1. Na2MnSnS4 in P2/m: r²SCAN cell volume V 161.8 Å³, number of formula units Z 1
2. Y3ZrO in Pm-3m: r²SCAN cell volume V (Z = 1) 113.8 Å³
3. NiZn in R-3m: SevenNet-l3i5 (machine-learned potential) cell volume V (hexagonal axes) 73.61 Å³, number of formula units Z 3
4. Au2In in I4/mmm: PET-OMAD-S (machine-learned potential) cell volume V (Z = 2) 112.1 Å³, volume per atom 18.69 Å³
5. Cs2LiSbCl6 in Fm-3m: r2SCAN+rVV10 cell volume V 1129 Å³, number of atoms in the cell 40
6. BaRhZn3 in Imma: r²SCAN cell volume V (Z = 4) 446.4 Å³, volume per atom 22.32 Å³
7. Ti2TaW3 in P3m1: r²SCAN cell volume V (6 atoms) 98.05 Å³, volume per atom 16.34 Å³
8. Ba3CoC4 in C2/m: r2SCAN+rVV10 cell volume V 327.5 Å³, number of atoms in the cell 16, volume per atom 20.47 Å³
9. Li4Sr4Sb3As in P63/mmc: r²SCAN cell volume V 651.4 Å³, number of formula units Z 2, volume per atom 27.14 Å³
10. RuCoGa2 in P4/mmm: LDA cell volume V 48.83 Å³, number of formula units Z 1
11. Cu2InGaSe2Te2 in C2: r²SCAN cell volume V 415.4 Å³, number of formula units Z 2
12. Mg2IrAg in P4/mmm: r²SCAN cell volume V 63.84 Å³, number of formula units Z 1
13. KLaSi4 in Pmmm: PBEsol cell volume V 146.3 Å³, number of atoms in the cell 6
14. TaNbC in Pmc21: r²SCAN cell volume V 167.1 Å³, number of formula units Z 4
15. Zn3TeO6 in R3: SevenNet-l3i5 (machine-learned potential) cell volume V (hexagonal axes, Z = 3) 337.6 Å³
16. V2PdAuNi8 in P-4m2: PBEsol cell volume V 139.5 Å³, number of formula units Z 1